{"formula": "CaMgGa2", "sg": "Fm-3m", "xc": "PBEsol", "unit cell volume (16 atoms) [Å³]": 330.9, "volume per atom [Å³]": 20.68}
{"formula": "BaSrIr4", "sg": "F-43m", "xc": "PBE", "cell volume V [Å³]": 480.0, "number of formula units Z": 4}
{"formula": "Ti4N3", "sg": "Cmmm", "xc": "HSE06", "volume of the unit cell [Å³]": 147.7, "number of formula units Z": 2}
{"formula": "InAl2Se3", "sg": "C2/m", "xc": "HSE06+D3(BJ)", "cell volume (Z = 4) [Å³]": 606.3}
{"formula": "KBa3Ce3PaAs8", "sg": "R-3m", "xc": "r²SCAN", "cell volume (hexagonal axes, Z = 3) [Å³]": 1476, "volume per atom [Å³]": 30.75}
{"formula": "W6Mn23", "sg": "P1", "xc": "r²SCAN", "volume of the conventional unit cell (29 atoms) [Å³]": 394.7, "volume per atom [Å³]": 13.61}
{"formula": "BaPdIn2", "sg": "Cmcm", "xc": "r²SCAN", "conventional cell volume [Å³]": 437.1, "number of atoms in the cell": 16}
{"formula": "Pb2Sc4Ta3N6", "sg": "R3m", "xc": "r²SCAN", "volume of the unit cell (hexagonal axes) [Å³]": 626.9, "number of formula units Z": 3, "volume per atom [Å³]": 13.93}
{"formula": "BaTeI", "sg": "Immm", "xc": "TPSS", "unit cell volume (Z = 4) [Å³]": 537.9}
{"formula": "V2W", "sg": "Fd-3m", "xc": "r²SCAN", "volume of the conventional unit cell (Z = 8) [Å³]": 337.2}
{"formula": "CaAg3Ge", "sg": "P4mm", "xc": "PET-OMat-S (machine-learned potential)", "unit cell volume (5 atoms) [Å³]": 108.3, "volume per atom [Å³]": 21.67}
{"formula": "MgCdSi2Sb2As2", "sg": "C2", "xc": "PET-OMAD-S (machine-learned potential)", "unit cell volume [Å³]": 423.7, "number of formula units Z": 2}
{"formula": "WCl2F3", "sg": "Cm", "xc": "r2SCAN+U+rVV10", "unit-cell volume [Å³]": 240.7, "number of atoms in the cell": 12}
{"formula": "bcc iron", "sg": "Im-3m", "xc": "LDA", "cell volume V [Å³]": 20.93, "number of atoms in the cell": 2}
{"formula": "EuAg4Sn", "sg": "F-43m", "xc": "PET-OMat-S (machine-learned potential)", "unit cell volume [Å³]": 522.6, "number of formula units Z": 4}
{"formula": "Ag5CuIn2", "sg": "Pmm2", "xc": "PET-MAD-S 1.6 (machine-learned potential)", "unit-cell volume [Å³]": 140.6, "number of formula units Z": 1}
{"formula": "Co3Ni5Si3Ge", "sg": "Pm", "xc": "PET-OMat-S (machine-learned potential)", "unit cell volume (12 atoms) [Å³]": 132.8}
{"formula": "PdTl2F6", "sg": "Fm-3m", "xc": "HSE06", "cell volume (Z = 4) [Å³]": 679.8}
{"formula": "Mg3Hf2N4", "sg": "R-3m", "xc": "r²SCAN", "conventional cell volume (hexagonal axes, 27 atoms) [Å³]": 335.9, "volume per atom [Å³]": 12.44}
{"formula": "LiNaTa2O6", "sg": "P4/mmm", "xc": "PBE", "volume of the conventional unit cell [Å³]": 125.2, "number of formula units Z": 1}
{"formula": "SrHfN2O8", "sg": "P-3", "xc": "MACE-MPA-0 (machine-learned potential)", "conventional cell volume [Å³]": 144.9, "number of atoms in the cell": 12}
{"formula": "FeNiSiP5", "sg": "C2/m", "xc": "r²SCAN", "volume of the conventional unit cell (32 atoms) [Å³]": 471.4, "volume per atom [Å³]": 14.73}
{"formula": "Ag2SI4", "sg": "I4/m", "xc": "MACE-MPA-0 (machine-learned potential)", "remark": "doubtful: it relaxed to a cell whose proportions differ from the given one's by over 8%", "volume of the unit cell (14 atoms) [Å³]": 539.4}
{"formula": "Ti3VAl2C2", "sg": "P3m1", "xc": "HSE06", "volume of the conventional unit cell (Z = 1) [Å³]": 104.7}